Computed values

At the r²SCAN+rVV10 shifted to the HSE06 gap level, monoclinic At1 La2 N1 O1 in #12 shows a direct absorption onset at α = 1 μm⁻¹ of 3.39 eV, a calculated absorption onset energy minus bandgap of 0.42 eV, a direct absorption onset at α = 10 μm⁻¹ of 3.92 eV, an optical absorption coefficient for vertical transitions at a wavelength of 589 nm of 0.00 per μm and an ideal PCE at 0.5 μm absorber thickness (direct transitions only) of 1.7 %. According to DFT (r2SCAN), orthorhombic Ag4 Zn3 Zr2 in #69 has a Zn–Zn nearest-neighbor distance of 2.50 Å, an Ag–Ag nearest-neighbor distance of 2.65 Å and a closest Zr–Ag contact distance of 2.96 Å. According to r²SCAN with HSE06 band edges, an O self-interstitial in calcite-type InBO₃ in #167 (defect formation energy minimized over growth conditions) has a formation energy for E_F in the middle of the band gap of 3.92 eV. At the HSE06 + SOC level, conduction electrons in defect chalcopyrite HgAl₂Se₄ shows a (PF/τ)_max (600 K, abs(S) ≥ 100 μV/K) of 5.1 ×10¹⁰ W/(m K² s) and a (PF/τ)_max (900 K, abs(S) ≥ 100 μV/K) of 12 ×10¹⁰ W/(m K² s). At the DFT (r2SCAN) level, monoclinic Ce2 Ge1 La1 in #11 shows an EFG V_zz (La) of 5.90 ×10²¹ V/m², an asymmetry parameter of the electric field gradient at La of 0.02, a magnitude of the La quadrupole coupling constant of 29.4 MHz, a highest La NQR frequency of 6.30 MHz, an EFG V_zz (Ge) of 1.68 ×10²¹ V/m² and an asymmetry parameter of the electric field gradient at Ge of 0.19. At the r²SCAN+rVV10 level, a (110)-oriented surface of cubic Nb1 Se4 Tl3 in #217 (outermost layer a half layer of Tl, subsurface Se, from the bulk band edges) shows a surface ionisation energy of 5.35 eV. According to DFT (r2SCAN), orthorhombic Ga1 In1 Sn1 Y1 in #47 has a heat of formation of -0.49 eV/atom. At the hybrid DFT (HSE06) level, BaLaPSe in R3m (on the lattice of SrLaPSe) shows a calculated smallest direct gap of 1.425 eV and a directional harmonic mean hole mass ⟨1/m_h*⟩⁻¹ of 0.597 m_e. According to HSE06 + SOC, tetragonal ordered Hg₀.₅Cd₀.₅Te in #122 has a Seebeck coefficient S of the undoped material at 300 K of -630 μV/K, a Seebeck coefficient S of the undoped material at 600 K of -306 μV/K and a Seebeck coefficient S of the undoped material at 900 K of -200 μV/K. According to DFT (r2SCAN), rhombohedral Cu2 Sb3 in #167 has a Cu–Cu nearest-neighbor distance of 2.57 Å and a closest Cu–Sb contact distance of 2.62 Å. According to DFT (r2SCAN), trigonal Ca9 Ge3 N2 in #164 has an elastic stiffness C11 of 94.2 GPa, an elastic stiffness C12 of 26.3 GPa, an elastic stiffness C13 of 18.5 GPa, an elastic stiffness C33 of 100 GPa, an elastic stiffness C44 of 26.5 GPa and an elastic stiffness C14 of -8.8 GPa. According to r²SCAN+U, orthorhombic F4 Mn1 V1 in #65 has a mean Mn spin magnetic moment including the spin polarization it induces of 5 μ_B and a mean V spin magnetic moment including the spin polarization it induces of 3 μ_B.